Simulation summary

Compound  Space group  Theory  Remark  Total magnetic moment [μB per formula unit]
Mn5MoV4  P4/mmm, no. 123  DFT-r2SCAN  -  2.56
CaGe2O5  Pbam  r2SCANh  -  0.00
SnAlO3  P-31m, no. 162  DFT-r2SCAN  -  0.00
Pd2Os5  R-3m, no. 166  DFT-r2SCAN  -  0.00
löllingite (FeAs2)  -  DFT-r2SCAN  -  0.00
Sc2CO  R-3m  DFT-r2SCAN  -  0.00
cubic NiGdSb  -  DFT-HSE06  other calculations of this phase find no net moment  7.00
SnNbTiB3  P-6m2, no. 187  DFT-r2SCAN  -  0.00